Computed values

r2SCAN meta-GGA run on NiMgLa2Ca (P4/mmm) finished: 5d orbital population per La atom (occupied states) = 2.6, normalized first moment of the occupied La 5d projected density of states about EF = -1.52 eV, 4f orbital population per La atom (occupied states) = 0.2, normalized first moment of the occupied La 4f projected density of states about EF = -1.54 eV, 3d orbital population per Ni atom (occupied states) = 8.9, normalized first moment of the occupied Ni 3d projected density of states about EF = -2.49 eV
r2SCAN+U run on Al3FeZn2O8 (R-3m) finished: 3d orbital population per Zn atom (occupied states) = 9.9, VBM-referenced center of mass of the occupied Zn 3d partial DOS = -4.48 eV, 3d orbital population per Fe atom (occupied states) = 5.6, VBM-referenced center of mass of the occupied Fe 3d partial DOS = -5.77 eV, 3p orbital population per Al atom (occupied states) = 0.7, VBM-referenced center of mass of the occupied Al 3p partial DOS = -4.35 eV